crystal; symmetry; functional; result
MoO3; Pm-3m; r2SCAN; "conventional cell volume (4 atoms) 54.44 Å³; volume per atom 13.61 Å³"
PrCoC2; Cc; HSE06; conventional cell volume (Z = 4) 204.8 Å³
CsRbY2O4; P-6m2; MACE-MPA-0 (machine-learned potential); conventional cell volume (8 atoms) 146.7 Å³
Sn2PbSi5; Cmm2; GFN1-xTB (tight binding); "conventional cell volume (16 atoms) 410.3 Å³; volume per atom 25.64 Å³"
Mo3TaS8; P-6m2; PBE+D3(BJ); "conventional cell volume 211.6 Å³; number of formula units Z 1"
V4C2AsSe; P-6m2; r2SCAN; "conventional cell volume 95.77 Å³; number of formula units Z 1; volume per atom 11.97 Å³"
Ba2Pt4Zn3Ge; P-4m2; r2SCAN; "conventional cell volume 207.5 Å³; number of formula units Z 1"
YNiAl2; Cmcm; HSEsol; conventional cell volume (Z = 4) 276.8 Å³
Ga2AlPSb2; Imm2; PET-OMat-S (machine-learned potential); "conventional cell volume 320.7 Å³; number of formula units Z 2"
Cr2GaC MAX phase; P6_3/mmc; r2SCAN; "conventional cell volume 87.50 Å³; number of formula units Z 2"
KNi2Te2; I4/mmm; r2SCAN+rVV10; conventional cell volume (10 atoms) 234.4 Å³
ScAl2SbTe6; Pm; r2SCAN+D3; "conventional cell volume 642.6 Å³; number of atoms in the cell 20"
Ga2Al2N2AsP; Pm; MACE-MPA-0 (machine-learned potential); "conventional cell volume 130.5 Å³; number of atoms in the cell 8"
CoGaGe; F-43m; r2SCAN; "conventional cell volume 174.3 Å³; number of atoms in the cell 12"
Zr2TiMoTe8; P2/m; LDA; "conventional cell volume 317.0 Å³; number of atoms in the cell 12"
SrS2; Immm; PBEsol; "conventional cell volume (Z = 2) 152.9 Å³; volume per atom 25.48 Å³"